Computed values

| Formula | Symmetry | System | Theory | Remark | Result |
|---|---|---|---|---|---|
| Al₃AuCa₃Ge₂ | No. 157 | neutral aluminum on the calcium site (Al_Ca), 27 atoms per supercell | PBEsol | - | electronic density of states near the Fermi level (within about 0.4 eV) 0.261 states/eV per atom |
| Ni6CuAgAl4 | I4/mmm | - | AM05 | - | electronic density of states near the Fermi level (within about 0.4 eV) 0.487 states/eV per atom |
| Zn₈S₃Se₄Te | No. 123 | - | PBEsol | doubtful | electronic density of states near the Fermi level (within about 0.4 eV) 0.294 states/eV per atom |
| InPtRuMg | No. 123 | - | PBEsol | - | electronic density of states near the Fermi level (within about 0.4 eV) 0.729 states/eV per atom |
| Al₆GaN₃As₄ | No. 160 | - | r2SCAN | - | electronic density of states near the Fermi level (within about 0.4 eV) 0.066 states/eV per atom |
| Ca2Au3InAl4 | P-4m2 | neutral N interstitial, 30-atom cell | rev-vdW-DF2 | - | electronic density of states near the Fermi level (within about 0.4 eV) 0.406 states/eV per atom |
| AlNi₃ | No. 194 | neutral aluminum vacancy defect (Vac_Al), 24 atoms per supercell | TM | - | electronic density of states near the Fermi level (within about 0.4 eV) 0.908 states/eV per atom; spin polarization around the Fermi energy -42.89 %; total spin magnetic moment of the cell 5.992 μ_B; largest on-site spin moment 0.395 μ_B |
| CuIr₂Ti | No. 123 | neutral iridium vacancy defect (Vac_Ir), 32 atoms per supercell | HSE06 | - | electronic density of states near the Fermi level (within about 0.4 eV) 0.541 states/eV per atom |
| Ni₂SbTe₃ | No. 164 | - | OFR2 | - | electronic density of states near the Fermi level (within about 0.4 eV) 0.523 states/eV per atom |
| Ga₂Zr₅C₃ | No. 12 | titanium substituting for zirconium (Ti_Zr) (site 1 of 3), substitution level 1/15 | SG4 | - | electronic density of states near the Fermi level (within about 0.4 eV) 0.341 states/eV per atom |
| Ca2ScAg3 | P4/mmm | - | HSE06 | - | electronic density of states near the Fermi level (within about 0.4 eV) 0.597 states/eV per atom; Hill shear modulus 16.96 GPa; VRH-averaged elastic modulus E 45.28 GPa; single-crystal elastic constant C11 63.88 GPa; single-crystal elastic constant C12 39.34 GPa; single-crystal elastic constant C13 33.00 GPa |
| AlZn₂MgCa | No. 119 | - | r2SCAN | - | electronic density of states near the Fermi level (within about 0.4 eV) 0.456 states/eV per atom |
| TiHf₂Se₆ | No. 162 | - | rev-vdW-DF2 | - | electronic density of states near the Fermi level (within about 0.4 eV) 0.268 states/eV per atom |
| PtSbS | No. 198 | neutral sulfur on the platinum site (S_Pt), 24 atoms per supercell | r2SCAN | - | electronic density of states near the Fermi level (within about 0.4 eV) 0.414 states/eV per atom |
| Nb₃TaB₄ | No. 221 | - | WC | - | electronic density of states near the Fermi level (within about 0.4 eV) 0.222 states/eV per atom |
| IrHf | No. 123 | - | HSE06 | - | electronic density of states near the Fermi level (within about 0.4 eV) 0.502 states/eV per atom |